When Al₂Fe₃Si₃ (P-1) is calculated with r²SCAN shifted to the HSE06 gap, the calculated blueshift of the absorption onset from the bandgap is 0.21 eV, the photon energy at which the direct absorption coefficient reaches 10 μm⁻¹ is 1.53 eV, the absorption coefficient at 589 nm from direct transitions is 33 per μm and the η_max of an ideal 0.5 μm thick solar cell (direct transitions only) is 25.7 %. When SrAg4Sb2 (R-3m) is calculated with r2SCAN meta-GGA, the ε2 at 3 eV excluding the intraband (Drude) term is 13 and the ε2 at 5 eV excluding the intraband (Drude) term is 6.3. We ran r²SCAN+rVV10 on GaSr₂SiP (P2₁/m) (at 300 kelvin) and found that its phonon thermal conductivity is 3.1 W/(m K), its lattice thermal conductivity without isotope scattering is 3.1 W/(m K), its lattice thermal conductivity of a polycrystal with 100 nm grains is 2.1 W/(m K), its thermal diffusivity α (lattice only) is 2.2 mm²/s, its CV per unit volume is 1.40 MJ/(m³ K) and its specific-heat-weighted anharmonic phonon linewidth in percent of frequency is 1.4. We ran r2SCAN meta-GGA on CoMnNb (Imma) and found that its elastic stiffness constant C11 is 284 GPa, its elastic stiffness constant C12 is 76.8 GPa, its elastic stiffness constant C13 is 140 GPa, its elastic stiffness constant C22 is 359 GPa, its elastic stiffness constant C23 is 99.5 GPa and its elastic stiffness constant C33 is 337 GPa. When PbSrS₂O₈ (P-3m1) is calculated with GGA-PBEsol (remark: without LO-TO splitting), the maximum zone-center phonon frequency (no LO-TO splitting) is 1170 cm^-1. We ran r2SCAN meta-GGA on In₂CdGeSb₄ (I-42m) and found that its cell volume per atom is 33 Å^3/atom. We ran HSE06 hybrid DFT on the (001) surface of Sr2MnWO6 (P21/c) (ending in half a plane of Sr over O, from the bulk band edges) and found that its surface ionisation energy is 3.6 eV. We ran r2SCAN meta-GGA on Co₁₇YLa (R3m) and found that its μ_La is -0.28 μB and its μ_Y is -0.28 μB. We ran r2SCAN meta-GGA on PtSr₂SbO₆ (C2/m) and found that its Sr a-axis RMS displacement at 298 K is 0.086 Å, its rms displacement of Sr along the b axis at 298 K is 0.093 Å, its √⟨u_c²⟩ of Sr at 298 K is 0.082 Å, its Pt a-axis RMS displacement at 298 K is 0.068 Å, its rms displacement of Pt along the b axis at 298 K is 0.059 Å and its √⟨u_c²⟩ of Pt at 298 K is 0.060 Å. When ScSbS₃ (P2₁/m) is calculated with r²SCAN + SOC (remark: The undoped crystal's own electrons and holes change the coefficient by 10 μV/K or more up to 10¹⁸ per cm³ at 900 K, and the second set's often at heavier doping and lower temperature too. Those values hang on the gap, and on giving electrons and holes the same relaxation time. r2SCAN usually makes a gap too narrow. HSE06 gives these bands a gap of 1.31 eV), the 600 K conductivity-to-relaxation-time ratio (undoped) is 0.00085 ×10¹⁸ per Ω m s and the 900 K conductivity-to-relaxation-time ratio (undoped) is 0.026 ×10¹⁸ per Ω m s. When Se₂I₂ (Aea2) is calculated with r²SCAN+rVV10, the total magnetic moment per atom is 0.0 μ_B/atom. We ran r2SCAN meta-GGA on AgGeSbO₅ (C2/c) (at 300 kelvin) and found that its cubic-to-harmonic force ratio in percent at classical thermal displacements is 15, its percent 4-phonon contribution to τ⁻¹ of heat-carrying phonons is 16 and its percentage contribution of tunneling to thermal conductivity is 14.